Within HSE06+D3, Be2AsI (space group I-42d) is found to have a cell volume V (Z = 4) of 314.7 Å³ and a volume per atom of 19.67 Å³.
Within PET-MAD-S 1.6 (machine-learned potential), InBN2 (space group #156) is found to have a unit cell volume of 42.19 Å³, a number of atoms in the cell of 4 and a volume per atom of 10.55 Å³.
Within DFT (r2SCAN), PdB (palladium boride) (space group #147) is found to have a conventional cell volume (Z = 18) of 407.9 Å³.
ordered PbS0.5Se0.5 (space group #123) was studied in DFT (LDA), where its unit-cell volume equals 105.6 Å³ and its number of atoms in the cell equals 4.
ZnAgGaTe3 (space group Cm) was studied in PET-MAD-S 1.6 (machine-learned potential), where its cell volume (12 atoms) equals 361.0 Å³ and its volume per atom equals 30.08 Å³.
intermetallic Ni2ZrAl (space group #225) was studied in optB86b-vdW, where its cell volume V equals 226.1 Å³, its number of atoms in the cell equals 16 and its volume per atom equals 14.13 Å³.
SrHgTi2O6 (space group R3) was studied in DFT (r2SCAN), where its unit cell volume (hexagonal axes) equals 351.6 Å³ and its number of formula units Z equals 3.
Within BEEF-vdW, In2GeO2 (space group I4/mmm) (remark: doubtful: it relaxed to a cell whose proportions differ from the given one's by over 8%) is found to have a unit cell volume of 183.4 Å³ and a number of formula units Z of 2.
Within DFT (r2SCAN), Y3SbO7 (space group Cmcm) is found to have a unit-cell volume of 581.2 Å³ and a number of formula units Z of 4.
Y2FeC2 (space group C2/m) was studied in DFT (r2SCAN), where its conventional cell volume equals 320.2 Å³ and its number of atoms in the cell equals 20.
CaAl4O7 (space group C2/c) was studied in MACE-MPA-0+D3(BJ) (machine-learned potential), where its unit cell volume (Z = 4) equals 602.9 Å³.
Within DFT-PBEsol, Rh2Cu3Al3 (space group P-62m) is found to have a unit cell volume (8 atoms) of 107.4 Å³.
LaBS3 (space group C2/m) was studied in optB88-vdW, where its unit cell volume equals 393.6 Å³ and its number of atoms in the cell equals 20.
intermetallic Co2Rh (space group #62) was studied in DFT-PBEsol, where its cell volume V (Z = 4) equals 139.7 Å³.
Cr4Ti5Si3O20 (space group C2) was studied in r2SCAN+U, where its unit cell volume (Z = 2) equals 737.9 Å³.
alpha-WB (space group I41/amd) was studied in revTPSS, where its cell volume (Z = 8) equals 163.8 Å³ and its volume per atom equals 10.24 Å³.